Calculated properties

formula  space group  theory  current spin polarisation (positive for majority spin) [%]  root-mean-square Fermi speed ⟨v_F²⟩^(1/2) [10⁵ m/s]  ωp,min over all directions [eV]  ρ × λ [10⁻¹⁶ Ω m²]  ρ0λ along the optimal transport axis [10⁻¹⁶ Ω m²]  resistivity times electron mean free path along the axis where the product is largest [10⁻¹⁶ Ω m²]
SnTe3  P4/mmm  r²SCAN+rVV10  0.00  14.03  7.91  11.3  10.6  11.7